DFT results

When Ag₂MnTe₂ (Cc, no. 9) is calculated with r2SCAN, the mass density is 6.47 g/cc and the E_coh is 2.97 eV per atom.

We ran PBEsol on ordered K₀.₅Na₀.₅F (P4/mmm, no. 123) and found that its mass density is 2.578 g/cc, its mean nearest-neighbour distance is 2.523 Å, its average distance d_avg from Na to the 6 nearest atoms is 2.526 Å and its average distance d_avg from K to the 6 nearest atoms is 2.526 Å.

We ran r2SCAN on ordered CuIn₀.₅Ga₀.₅S₂ (I4̄, no. 82) and found that its mass density is 4.59 g/cc, its formation energy ΔEcp relative to the most competing phases is 4 meV per atom and its E_coh is 3.78 eV per atom.

We ran the study of a defect (r2SCAN+rVV10, against HSE06's band edges) on S on Cl's site in K2NiF4-type Cs2CdCl4 (I4/mmm) and found that its ΔEf of the defect at midgap under optimal growth conditions for its formation is 1.51 eV.

When KNp₂O₇ (Cmcm, no. 63) is calculated with r2SCAN, the max. atomic moment is 0.84 Bohr magnetons and the spontaneous magnetization is 0.08 T.

When cadmium sulphide (P6₃/mmc, no. 194) is calculated with r2SCAN+D4, the calculated E_gap is 1.28 eV. Experiment gives CdS (phase not stated) a band gap of 2.4 eV (bulk crystal).

We ran PBEsol on rock-salt PbSe (Fm-3m) (+1.5% biaxial strain in the (001) plane) (remark: doubtful: the gap is so narrow that the bands may be inverted) and found that its hole eff. mass (directional harmonic avg.) is 0.105 m_e. As measured, unstrained PbSe (halite, Fm-3m) has a hole mass of 0.34 m_e.

When lithium bismuthide (P6₃/m, no. 176) is calculated with r2SCAN, the mass density is 3.51 g/cc, the formation energy ΔEcp relative to the most competing phases is 104 meV per atom and the E_coh is 2.28 eV per atom. In the lab, Li3Bi (Fm-3m) shows a density of 5.06 g/cm³.

When SrFe₂O₄ (Cmcm, no. 63) is calculated with r2SCAN, the mass density is 5.49 g/cc and the E_coh is 5.26 eV per atom.

We ran PBEsol on Ti₂VCN₂ (I4mm, no. 107) and found that its bulk modulus is 300 GPa.

When tetragonal CrB (I41/amd) is calculated with r2SCAN, the max. atomic moment is 0.45 Bohr magnetons, the spontaneous magnetization is 0.00 T, the modulus of the electron spin polarization P(EF) is 0.0 % and the lowest energy among non-FM spin configurations, referenced to FM is -1.9 meV per magnetic atom.

When BaCu₄S₃ (Cmcm, no. 63) is calculated with HSE06, the calculated smallest direct band-gap energy Eg,dir is 1.19 eV.

We ran PBEsol on Ti₂Pd₃Pt₃ (P6₃/mmc, no. 194) and found that its E_form is -0.80 eV per atom.

When NaBa2CuO3 (P4/mmm) is calculated with PBE, the proportion of oxygen p states at the valence band edge is 53 % and the valence-band-edge weight projected onto copper d orbitals is 43 %.

We ran r2SCAN on Re₂O₅F (Cmmm, no. 65) and found that its cell volume per atom is 13.6 Å³/atom.

We ran r2SCAN+rVV10 on nickel(II) bromide (R3̄m, no. 166) and found that its energy per unit area required to peel a layer from the bulk is 14.8 meV Å⁻².

We ran r2SCAN on sodium hexafluoroantimonate(V) (Fm3̄m, no. 225) (+1.5% uniaxial strain along [111]) and found that its strain energy is 0.110 meV per atom and its applied uniaxial stress (σ > 0 for tension) is 0.176 GPa.

When PbRuO(BO₃) (Pnma, no. 62) is calculated with r2SCAN, the net magnetization is 0.14 μ_B/atom.

We ran r2SCAN on NaCu₃O₄ (Pm3̄n, no. 223) and found that its mass density is 5.84 g/cc, its E_coh is 3.94 eV per atom and its D(EF) is 0.292 per eV per atom.

We ran r2SCAN, from the Fermi surface on Ca₅Hg₃ (I4/mcm, no. 140) and found that its average plasma frequency ωp is 2.84 eV.

When AgFe2OF5 (Amm2) is calculated with r2SCAN+U, the max. atomic moment is 3.86 Bohr magnetons, the spontaneous magnetization is 0.00 T and the lowest energy among non-FM spin configurations, referenced to FM is -210.4 meV per magnetic atom.

We ran PBEsol on TiNbCN (P3m1, no. 156) and found that its min. optical phonon freq. at Γ (imag. as negative) is 160.3 1/cm, its ρab (phonon-limited, 300 K) is 60.41 micro-ohm cm, its c-axis electron-phonon resistivity at 300 K is 107.5 micro-ohm cm, its electron-phonon coupling constant λ is 0.925 and its electron MFP at 300 K is 1.654 nm.

When Ti₂CoCu (P4/mmm, no. 123) is calculated with SevenNet-0 (machine-learned potential), the min. optical phonon freq. at Γ (imag. as negative) is 103.6 1/cm.

We ran r2SCAN+D3(BJ) on NbVWS₈ (Cm, no. 8) (remark: doubtful: the gap is so narrow that the bands may be crossed or inverted) and found that its calculated Eg^dir is 0.430 eV.

We ran RPBE against the same mixture on ZrOsP (P6̄2m, no. 189) (compare: mixture) and found that its ΔE_RPBE vs. competing-phase mixture is 24 meV per atom.

When TlBSe₂S (Cc, no. 9) is calculated with optB86b-vdW, the cell volume per atom is 22.9 Å³/atom.

We ran r2SCAN+rVV10 on Tl₂AgGaF₆ (R3̄, no. 148) and found that its cell volume per atom is 15.5 Å³/atom.

When MgZn (Pmma) is calculated with LAK, the density of states N(E) averaged over approximately EF ± 0.4 eV is 0.244 states/eV per atom.

When SnCdSe₂ (R3̄m, no. 166) is calculated with PBEsol, the second-order elastic constant C44 is 29.05 GPa, the Voigt-Reuss-Hill Poisson ratio ν_VRH is 0.329, the longitudinal sound speed in the polycrystalline material is 3.793 km/s, the vt (polycrystal) is 1.915 km/s and the θD from the mean sound velocity is 220.4 K.

When MnHg (P4/mmm) is calculated with r2SCAN, the max. atomic moment is 4.25 Bohr magnetons, the spontaneous magnetization is 0.00 T, the modulus of the electron spin polarization P(EF) is 0.0 % and the lowest energy among non-FM spin configurations, referenced to FM is -56 meV per magnetic atom. In experiments on MnHg (Pm-3m), the ordered moment is 3.7 μB (powder, for Mn, neutron diffraction).

We ran LDA on β′-TiNi₂Al and found that its bulk modulus is 196 GPa.

When MoSe₂ grown at 1100 °C with anion share 0.5, incorporating 5% MoS₂ and 10^20.05 titanium atoms per cm³ is calculated with VASP (PBEsol with hybrid band edges), the acceptor binding energy is 0.313 eV and the log10 of the solubility limit in cm⁻³ is 19.24.